DFT results

| Formula | Space group | Functional | Computed band gap [eV] | measured |
|---|---|---|---|---|
| Sr2MgH6 | P-3m1 | rev-vdW-DF2 | 2.8 | - |
| defect chalcopyrite HgGa2Se4 | I-4 | G0W0 with spin-orbit coupling | 2.0 | band gap 1.95 eV (300 K, unpolarized, optical absorption) |